Calculated properties

Within DFT-r2SCAN, orthorhombic ordered Zr0.75Ti0.25Se (Fdd2) ((100) plane strained biaxially by -2.4%, remaining dimensions unchanged) is found to have a DOS within ~0.4 eV of EF of 0.443 states/eV per atom, an E_strain of 22.07 meV per atom and a mean biaxial stress (tension positive) of -7.944 GPa. tetragonal La2As (I4/mmm) was studied in DFT-PBEsol, where its mean atomic volume equals 28 A^3/atom. Within DFT-r2SCAN, monoclinic La2Pt6BSb (Cm) is found to have a principal EFG component Vzz at the B site of 0.92 ×10²¹ V/m², an electric field gradient asymmetry η at the boron nucleus of 0.76, a size of the B NMR quadrupolar coupling CQ of 0.902 MHz, a frequency of the uppermost B NQR line of 0.492 MHz, a principal EFG component Vzz at the Sb site of -3.74 ×10²¹ V/m² and an electric field gradient asymmetry η at the antimony nucleus of 0.18. orthorhombic TiNb2V2B6 (Cmmm) was studied in DFT-r2SCAN, where its ΔEf equals -0.9 eV atom⁻¹.